La2RhGe2 (C2/m) by r²SCAN → C44 21.4 GPa, C55 39.3 GPa, C66 22.9 GPa, C15 -5.8 GPa, C25 -6.9 GPa, C35 -17.7 GPa
ZrTlKS3 (P21/m) by r2SCAN+rVV10 → zz component of the Zr electric-field-gradient tensor in its principal axis system 2.06 ×10²¹ V/m², zirconium electric field gradient (EFG) asymmetry parameter 1, Zr quadrupolar coupling magnitude 8.79 MHz, highest Zr NQR frequency 2.33 MHz
BiSn3Pt4Sr2 (P-4m2) by r²SCAN → colour parameter L* 81, a* (CIELAB colour) -1, b* coordinate in CIELAB colour space 13, metric chroma C*ab 13
CeAsSb (P4/nmm), lattice parameters set to UAsSb values by PBEsol+D3(BJ) → calculated electronic band gap 0.00 eV
PaNdSr2S6 (P21/c) by r2SCAN+rVV10 (remark: 4f levels left out) → energy above hull (E_hull) 0.0 meV atom⁻¹, density 4.62 g/cc, formation energy per atom including spin-orbit coupling -2.218 eV/atom
SnZrSe4 (Cmc21) by r2SCAN+rVV10 shifted to the HSE06 gap → long-wavelength refractive index 3.02, optical permittivity ε_opt 9.14, n(589 nm) 3.54, optical birefringence (λ → ∞) 0.335, refractive-index anisotropy at 589 nm 0.628, direct absorption onset at α = 1 μm⁻¹ 1.51 eV
TlLiPo (P4/nmm) by HSE06 → calculated minimum direct band gap 1.67 eV, calculated fundamental gap including spin–orbit effects 0.70 eV, calculated smallest same-k valence-to-conduction gap with SOC 1.10 eV
In2BPAs2 (Pm) by PET-OMAD-S (machine-learned potential) → atomic volume 21.9 Å³ per atom
HfIn4Se2S6 (R3m), silver interstitial by r2SCAN+rVV10 (remark: may include the filling of a band) → Eb of one added Ag atom -0.39 eV
(SnO2)0.51(ZnO)0.49 glass by r2SCAN+rVV10 (remark: a learned potential made the glass) → density 6.23 g/cc
ordered InAs0.25Sb0.75 (Amm2) by r²SCAN (remark: metallic, and in good metals electrons carry most of the heat; the lattice part leaves out scattering by electrons, so may be too high) → lowest ω_opt(Γ) (< 0 if imaginary) 32.99 cm^-1, direction-averaged lattice contribution to the thermal conductivity at 300 K 11.36 W/m-K, average κL at 300 K (isotopically pure) 11.40 W/m-K
Bi3Sb (Pmm2) by r2SCAN+rVV10 → formation energy from the elements 0.01 eV/atom
Ga12Pd6Sr (R-3m) by r²SCAN → average interband dielectric loss factor ε″ over the 800–2500 nm band 53
AuNb6Ta5 (Immm) by r²SCAN → bare conduction-electron plasma energy Ep 5.11 eV, smallest eigenvalue of the unscreened plasma frequency tensor 4.41 eV, lowest volume plasmon energy Ep 13.90 eV, −ε′/ε″ (633 nm) 0.34, percentage of solar radiation absorbed by an opaque slab 32 %, visible transmittance T_vis at a film thickness of 10 nm 21 %
ZnPt4Ba2Ge3 (P-4m2) by r²SCAN → Fermi-level DOS including spin-orbit effects 0.52 per eV per atom
Cu2NiTi3P6O24 (P1) by HSE06 → calculated minimum direct band gap 2.66 eV
Nb2CoSr3O9 (C2/m) by HSE06 → calculated minimum direct band gap 3.19 eV
AmCs3F7 (Cm) by r²SCAN → electron effective mass mn* (density of states) 15 m₀, conduction-band effective DOS at 300 K 1.5e+21 cm⁻³, energy difference from the first conduction band to the next with the same spin 0.24 eV, separation between the spin-up and spin-down conduction band minima 1.96 eV, m*_DOS,h 18 m₀, Nv at 300 K 1.9e+21 cm⁻³
Si2Te3 (P-31m) by sX-LDA → density of states N(E) averaged over approximately EF ± 0.4 eV 0.288 states/eV per atom
HfSc8 (I4/mmm) by r²SCAN → atomic volume 24.7 Å³ per atom
Mn(SCN)2·4H2O (P21/c) by r2SCAN+rVV10 → electron effective mass along the b axis 4.1 m₀, electron effective mass at 9° from the normal to the bc plane 6.2 m₀, electron effective mass along a direction 9° from [001] 29 m₀
PdRhF6 (R-3) by r²SCAN → zz component of the Rh electric-field-gradient tensor in its principal axis system -6.02 ×10²¹ V/m², rhodium electric field gradient (EFG) asymmetry parameter 0.70, zz component of the F electric-field-gradient tensor in its principal axis system 18.4 ×10²¹ V/m², fluorine electric field gradient (EFG) asymmetry parameter 0.69
Pd3IrY4 (Pmm2) by r²SCAN → n(Y 4d) per atom summed over filled states 1.9, normalized first moment of the occupied Y 4d projected density of states about EF -2.36 eV, n(Pd 4d) per atom summed over filled states 9.3, normalized first moment of the occupied Pd 4d projected density of states about EF -3.42 eV, n(Ir 5d) per atom summed over filled states 8.2, normalized first moment of the occupied Ir 5d projected density of states about EF -2.31 eV
AgLaSrSe3 (Cmcm) by PBEsol → electron band mass 1.06 m₀
In2Pd (I4/mcm) by PET-MAD-S 1.6 (machine-learned potential) → lowest ω_opt(Γ) (< 0 if imaginary) 67.75 cm^-1
Cd3Hg2S5 (Imm2), +1.5% biaxial strain in the (001) plane by CHGNet 0.3.0+D3(BJ) (machine-learned potential) → atomic volume 25.7 Å³ per atom
PdCd2K3F9 (P-3m1) by r²SCAN → electron band mass 2.60 m₀
AlMoTi3 (Cmcm) by r²SCAN → interband contribution to ε2 at 0.5 eV 79, interband contribution to ε2 at 0.75 eV 60, interband contribution to ε2 at 1 eV 47, interband contribution to ε2 at 1.25 eV 41, interband contribution to ε2 at 1.5 eV 38, interband contribution to ε2 at 2 eV 27
Te2Br (Pnma) by HSE06 → calculated electronic band gap 0.84 eV [measured: Te2Br (phase not stated): optical gap 0.6 eV (powder, diffuse reflectance)]
CrTl2K2Cl6 (C2/m) by r2SCAN+U+rVV10 → effective electron mass m*e (∥ [101]) 1.1 m₀, electron effective mass along the b axis 2.4 m₀, effective electron mass m*e (∥ [10−1]) 7.1 m₀
Co2TaZr2 (Immm) by r²SCAN → nearest-neighbour Ta–Co distance 2.40 angstrom, nearest-neighbour Zr–Co distance 2.82 angstrom
PtB (P63/mmc) by PBEsol → B0 284 GPa